Computed values

AgCdGaTe3 (space group P1) / r2SCAN+D4 / unit cell volume (6 atoms) 190.9 Å³ / volume per atom 31.82 Å³
2H-LiNbS2 (space group P63/mmc) / r2SCAN+rVV10 / unit cell volume 125.4 Å³ / number of formula units Z 2
chalcopyrite silver gallium sulfide / B3LYP / unit cell volume (16 atoms) 365.9 Å³
trigonal Hf3N8Zr5 (space group #164) / r2SCAN / unit cell volume 190.9 Å³ / number of formula units Z 1 / volume per atom 11.93 Å³
trigonal Co2Ge2In (space group #164) / HSE12s+SOC / unit cell volume 73.79 Å³ / number of formula units Z 1 / volume per atom 14.76 Å³
orthorhombic SrB4O7 (strontium tetraborate) (space group #31) / r2SCAN+D4 / unit cell volume 199.7 Å³ / number of atoms in the cell 24
tetragonal AuMoTi2 (space group #123) / r2SCAN+SOC / unit cell volume (4 atoms) 64.72 Å³
orthorhombic HfO8Si2Sn (space group #71) / SevenNet-0 (machine-learned potential) / unit cell volume (Z = 2) 245.7 Å³